First-principles data

[r2SCAN+U] CeB2O4Cl in P-1, no. 2: √⟨u_a²⟩ of O at 298 K = 0.079 Å, u_rms(O) along b at 298 K = 0.076 Å, u_rms of O along c at 298 K = 0.127 Å, √⟨u_a²⟩ of Cl at 298 K = 0.146 Å, u_rms(Cl) along b at 298 K = 0.109 Å, u_rms of Cl along c at 298 K = 0.099 Å
[DFT (r2SCAN)] Ga2PdY5 in Pbam, no. 55: zz component of the Pd electric-field-gradient tensor in its principal axis system = -9.64 ×10²¹ V/m², Pd quadrupolar asymmetry parameter η_Q = 0.88, unsigned quadrupole coupling constant (QCC) of Pd = 154 MHz, maximum palladium nuclear quadrupole resonance (NQR) frequency = 41.5 MHz, zz component of the Ga electric-field-gradient tensor in its principal axis system = 6.19 ×10²¹ V/m², Ga quadrupolar asymmetry parameter η_Q = 0.17
[r2SCAN+rVV10] C16H40Br6Mg4O5 in I-4, no. 82: m_e* = 0.90 m_0
[DFT (r2SCAN)] Nb2C in Pnma, no. 62: ρ(300 K) = 36 micro-ohm cm [experimental value: Nb2C (hcp, P63/mmc): resistivity = 65 μΩ cm (298 K)]
[hybrid DFT (HSE06)] ZnBeGe2As4 in I-42m, no. 121: m_e* = 0.13 m_0
[r2SCAN with HSE06 band edges] petedunnite (ZnCaSi2O6) in C2/c, no. 15, point defect Li_Zn (remark: further charges may be stable): unpaired electron number in the q = 0 state = 1, unpaired electron number in the q = -1 state = 0.00
[r2SCAN with HSE06 band edges] 4H-SiC in P6_3mc, no. 186, point defect Li_C, Wyckoff position 2a (0, 0, 0.19) (remark: further charges may be stable): (0/-) charge transition level above the VBM = 2.27 eV, (0/-) charge transition level below the CBM = 0.87 eV
[DFT (r2SCAN)] PuNiIr in Imma: per-atom electron population of the occupied Pu(6d) states = 2.6, Pu 6d-band center vs. E_F (occupied states) = -3.25 eV, per-atom electron population of the occupied Pu(5f) states = 5.3, Pu 5f-band center vs. E_F (occupied states) = -1.12 eV, per-atom electron population of the occupied Ni(3d) states = 8.8, Ni 3d-band center vs. E_F (occupied states) = -1.93 eV
[DFT (r2SCAN)] GaZnNi2 in P4/mmm, no. 123: product of resistivity and electron mean free path along the least favourable axis = 7.70 ×10⁻¹⁶ Ω m²
[r2SCAN+U] BaYCuCoO5 in P4mm, at 300 K: median phonon group velocity (heat-carrying modes, κ_max direction) = 2.5 km s⁻¹, τ_median of heat carriers along the axis of largest κ = 4.6 ps
[r2SCAN+U] MnBiO3 in Pnma, no. 62: average on-site force constant of Bi = 153 N/m, average on-site force constant of Mn = 278 N/m, average on-site force constant of O = 133 N/m
[DFT (r2SCAN)] NiCa3P4 in Immm, no. 71: Ca 3d partial density of states at the Fermi level per eV per Ca atom = 0.11, Ni 3d partial density of states at the Fermi level per eV per Ni atom = 0.50, P 3p partial density of states at the Fermi level per eV per P atom = 0.22
[r2SCAN + SOC] HfZr2Co2 in P4/mbm: orbital moment of Co for c-axis magnetisation = 0.060 μB, Co orbital moment for magnetization along the a axis = 0.065 μB
[r2SCAN+rVV10] PdRa4 in P2/m, no. 10: D(E_F) = 0.57 per eV per atom
[DFT (r2SCAN)] Mn2LaAsN2 in P2_1/m, no. 11: largest spin magnetic moment in an atom-centered sphere = 1.35 μB
[r2SCAN+rVV10] tetragonal CdZnTe2 (001) [zincblende (100)]/orthorhombic perovskite BaTiO3 (100) interface: work of separation = 0.650 J m⁻², closest atomic contact across the interface = 2.06 Å, interfacial dipole shift = 0.804 eV
[DFT (r2SCAN)] Al2PSb in P3m1: average volume per atom = 25 A^3/atom
[r2SCAN + SOC] Cs2Ga2As2O in C2/m: valence-band spin splitting = 0.00 meV, spin-splitting parameter α of the valence band = 0.00 eV Å, spin splitting of the conduction band = 0.00 meV, SOC-induced spin-splitting parameter α (conduction band) = 0.00 eV Å
[DFT (r2SCAN)] Ag6MgSb in P4/mmm, no. 123: per-atom electron population of the occupied Ag(4d) states = 9.9, Ag 4d-band center vs. E_F (occupied states) = -5.01 eV, per-atom electron population of the occupied Sb(5s) states = 1.8, Sb 5s-band center vs. E_F (occupied states) = -9.44 eV, per-atom electron population of the occupied Sb(5p) states = 4.0, Sb 5p-band center vs. E_F (occupied states) = -3.51 eV
[hybrid DFT (HSE06)] Ca2O2Br2 in C2/m, no. 12: calculated minimum vertical gap between the valence and conduction bands = 4.85 eV, bandgap calculated with spin–orbit coupling (SOC) = 4.48 eV
[DFT (r2SCAN)] TiCoNiAl3 in I4/mmm: net spin moment = 0.2 Bohr magnetons per atom
[r2SCAN+rVV10] TaPo2Te3 in Cmcm, (041) surface: specific surface energy = 0.2 J m⁻²
[r2SCAN + SOC] ZnNaAs in P4/nmm, no. 129 (remark: The undoped crystal's own electrons and holes change the coefficient by 10 μV/K or more up to 10¹⁸ per cm³ at 900 K, and the second set's often at heavier doping and lower temperature too. Those values hang on the gap, and on giving electrons and holes the same relaxation time. r2SCAN usually makes a gap too narrow): undoped electrical conductivity over relaxation time along the a axis at 600 K = 0.0025 ×10¹⁸ per Ω m s, undoped electrical conductivity over relaxation time along the a axis at 900 K = 0.083 ×10¹⁸ per Ω m s, intrinsic c-axis conductivity per unit relaxation time (σ_c/τ) at T = 600 K = 0.00016 ×10¹⁸ per Ω m s, intrinsic c-axis conductivity per unit relaxation time (σ_c/τ) at T = 900 K = 0.0056 ×10¹⁸ per Ω m s
[DFT-PBEsol] B1 CaO: unit-cell parameter a = 4.776 Å, mass per unit volume = 3.419 g/cc, mean NN distance = 2.388 Å, average bond length from Ca to its 6 closest atoms = 2.388 Å [experimental value: a = 4.811 Å (cubic, powder, phase in biochar gasified at 700 C, XRD Rietveld refinement), density = 3.34 g/cm³ (cubic, 298 K)]